DFT results

PET-OMat-S (machine-learned potential) gives rhombohedral MgIrAs2 [R3m] a cell volume (hexagonal axes, Z = 3) of 287.1 Å³.